Calculated properties

1. orthorhombic barium tetratitanate (BaTi4O9) (Pmmn, #59), hole carriers: HSE06 + SOC (remark: The holes are so heavy that they may hop rather than move in bands, which the calculation assumes) Seebeck coefficient α for a doping density of 1e+18/cm³ at 600 K 834 uV/K, Seebeck coefficient α for a doping density of 1e+19/cm³ at 600 K 635 uV/K, Seebeck coefficient α for a doping density of 1e+20/cm³ at 600 K 437 uV/K, Seebeck coefficient α for a doping density of 1e+21/cm³ at 600 K 241 uV/K
2. tetragonal S4SeZn5 (I-4m2, #119), vacant Se site, in the growth that favours it most: r2SCAN with HSE06 band edges formation energy for EF in the middle of the band gap 2.00 eV
3. La12Ni6Zn (Im-3): r2SCAN Tc (μ* = 0.10) 5.4 K, Tc (μ* = 0.16) 3.8 K
4. SrZr4(PO4)6 (R-3): r2SCAN C11 103 GPa, C12 13.5 GPa, C13 57.7 GPa, C33 143 GPa, C44 62.5 GPa, C14 -13.5 GPa
5. cubic Cu6Se8SnW(100) slab (F-43m, #216), terminated by half a plane of Cu2Sn, with 4 Se beneath, from the bulk band edges: HSE06 E_vac − E_VBM 5.55 eV
6. trigonal MgSb4Te7 (P-3m1, #164): LDA calculated minimum vertical band gap 0.212 eV
7. trigonal CaLaP2Pt2 (P-3m1, #164): r2SCAN unscreened free-carrier plasma energy ħω_p 3.94 eV, unscreened plasma energy (minimum over polarisation directions) 0.81 eV, position of the lowest plasmon resonance 14.58 eV, plasmonic quality factor −ε1/ε2 at 633 nm 0.00, solar absorptance at zero transmittance 51 %, visible light transmittance of a 10 nm film 49 %
8. 1T-rhodium ditelluride: r2SCAN+rVV10 pressure derivative of the highest mode frequency 4.6 cm-1/GPa, Grüneisen parameter of the highest-frequency mode 1.27, min. Grüneisen γ (modes ≥ 50 cm-1) 0.7, K0 54 GPa
9. rhombohedral HgPSb (R3m, #160): PBEsol softest optical mode frequency at q = 0 (negative if unstable) 34.43 cm⁻¹
10. orthorhombic RuZr5 (Cmmm, #65): HSE06 softest optical mode frequency at q = 0 (negative if unstable) 57.19 cm⁻¹
11. orthorhombic zinc monoantimonide (Pbca, #61): BEEF-vdW elastic modulus C33 77.1 GPa, elastic modulus C44 19.0 GPa, elastic modulus C66 27.5 GPa
12. tetragonal GdOs2Si2 (I4/mmm, #139): r2SCAN real part of the dielectric constant at a wavelength of 633 nm 3.1, ε″(633 nm) 9.5
13. orthorhombic In2Pd2Ti (Pmmn, #59): r2SCAN first-neighbor distance r(Ti–Pd) 2.66 Å, first-neighbor distance r(Pd–In) 2.67 Å
14. CsCl-type InPd(110) slab, InPd-terminated, with InPd beneath: r2SCAN surface formation energy 0.88 J m-2
15. tetragonal Ga2Hf5Sb (I4/mcm, #140): r2SCAN mean imaginary dielectric constant ε₂ due to interband transitions at wavelengths of 800 to 2500 nm 31
16. zinc-blende AlAs (F-43m): HSE06+D3 static dielectric constant ε0 9.9; vs measured: static permittivity = 10.1 (zincblende, 300 K)
17. orthorhombic CrNiP2 (Pmc21, #26): r2SCAN modulus of rigidity (G) 107 GPa, Young's modulus 256 GPa, Poisson ratio 0.20, ρ_calc 5.83 g/cm3, modulus of hydrostatic compression 140 GPa, universal elastic anisotropy index 0.25
18. BaW2O7 (I4/mmm): r2SCAN magnetic moment per atom 0.00 μB per atom
19. Na3LaOs2Si2O12 (C2): HSE06 calculated energy gap 2.36 eV
20. C8H2Ag5N5O9 (P-1): r2SCAN+rVV10 shifted to the HSE06 gap long-wavelength limit of the optical refractive index n∞ 2.11, optical permittivity ε_opt 4.44, refractive index at a wavelength of 589 nm 2.24, optical anisotropy Δn in the long-wavelength limit 0.491, birefringence at 589 nm 0.627, Vd 8.9
21. Zr4Ni2In5 (P2/m): r2SCAN (remark: metallic, and in good metals electrons carry most of the heat) K/G 1.79, longitudinal acoustic velocity 4.75 km/s, transverse acoustic velocity 2.69 km/s, Debye velocity 2.99 km/s, Debye temperature 326 K, minimum lattice thermal conductivity κ_min 0.76 W/mK
22. tetragonal GeInO6Sb (P42nm, #102): r2SCAN mn* parallel to the (001) plane 0.25 m_e, c-axis electron effective mass 0.21 m_e
23. cubic Ni2O7Sc2 (Fd-3m, #227), Fe substituting for Ni: r2SCAN with HSE06 band edges (remark: further charges may be stable) zero-phonon line for hole capture in charge state 0 1.21 eV, reorganisation energy λ for hole capture by a centre of charge 0 0.15 eV, vertical emission energy for radiative hole capture by the 0 state 1.06 eV, PL band width W(300 K) for hole capture by the 0 state 0.21 eV
24. trigonal AlLaMoO6 (P312, #149): r2SCAN Fröhlich polaron constant α of conduction electrons 3.65, electron polaron binding energy 232 meV, electron polaron mass 3.1 m_e, hole Fröhlich coupling constant 4.73, polaron binding energy for holes 312 meV, ⟨ħω_LO⟩ 61 meV